DFT results

crystal & symmetry & theory & remark & result \\
\hline
AlVSeS$_3$ & P2$_1$/m, No. 11 & r2SCAN+rVV10 & - & total magnetic moment per formula unit 0.00 μB \\
Sr$_2$RhSe$_3$F & P4/mmm, No. 123 & r2SCAN & - & magnetic moment 0.00 μB/formula unit \\
CdMnAu$_2$ & Fm$\bar{3}$m, No. 225 & r2SCAN & another spin order may be lower & total spin moment 4.45 μB per formula unit \\
rhombohedral HgTiO$_3$ & R3c, No. 161 & r2SCAN & - & total spin moment 0.00 μB per formula unit \\
LiSbTeO$_6$ & R3, No. 146 & r2SCAN & - & magnetic moment per formula unit 0.00 μB \\
SrCu$_2$Al$_3$ & P6/mmm, No. 191 & r2SCAN & - & total magnetic moment per formula unit 0.00 μB \\
AgScSe$_2$ & P$\bar{3}$m1, No. 164 & HSE06 & - & total spin moment 0.00 μB/formula unit \\
Na$_3$Cd$_2$Cl$_7$ & R$\bar{3}$m, No. 166 & HSE06+D3 & - & net moment per formula unit 0.00 μB \\
Sr$_2$Y$_2$CP$_2$ & R$\bar{3}$m, No. 166 & r2SCAN & - & net magnetic moment 0.00 μB/formula unit \\
K2Na8O5 & I4/m & r2SCAN & - & total spin moment per formula unit 0.00 μB \\
C$_{12}$H$_{12}$F$_4$CuN$_2$ & P$\bar{1}$, No. 2 & LDA & doubtful: the run may have ended in a false, metastable or unconverged electronic or spin state & magnetic moment per formula unit 0.00 μB \\
Y3Rh2Si3 & Cmcm & r2SCAN & - & magnetic moment per formula unit 0.00 μB \\
Na$_2$CePuTe$_4$ & P2/m, No. 10 & r2SCAN+rVV10 & - & magnetic moment 0.00 μB per formula unit \\
Ba$_2$V$_3$CrAs$_4$ & P4$_2$/mcm, No. 132 & r2SCAN & the magnetic order is undecided & magnetic moment 0.00 μB/formula unit \\
CrMoF6 & R-3 & r2SCAN+U & - & magnetic moment per formula unit 0.00 μB \\
CsK$_2$NaGe$_2$Si$_2$ & Pnma, No. 62 & r2SCANh & - & net magnetisation per formula unit 0.00 μB \\